Task: estimate the r²SCAN result for GeLi$_2$MgSe$_4$ (I$\bar{4}$2m).
Answer: total spin moment per formula unit 0.00 μB

Q: What does r²SCAN give for VFe4ZnO8 (Imm2) (remark: another spin order may be lower)?
A: The total magnetic moment per formula unit is 1.25 μB.

Task: estimate the GGA-PBE result for the Co-Zn-Ga-Al compound Co$_2$Zn$_2$GaAl$_3$ (C2/m).
Answer: total magnetic moment 0.00 μB/formula unit

Task: estimate the r2SCAN+rVV10 result for the Na-Sn-Bi compound Na$_4$Sn$_2$Bi$_5$ (P2/m).
Answer: magnetic moment 0.00 μB/formula unit

Q: What does PBE+U give for the europium silver arsenide Eu$_2$Ag$_8$As (Amm2) (remark: another spin order may be lower)?
A: The total spin moment is 14.21 μB/formula unit.

Task: estimate the PBE0 result for pyrochlore yttrium digermanate (Fd$\bar{3}$m).
Answer: magnetic moment 0.00 μB/formula unit

Task: estimate the r²SCAN result for RuReO4 (Pnc2).
Answer: magnetic moment 0.00 μB per formula unit

Q: What does DFT-LDA give for the Fe-Au compound FeAu$_3$ (I4/mmm) (remark: another spin order may be lower)?
A: The total spin moment is 3.10 μB per formula unit.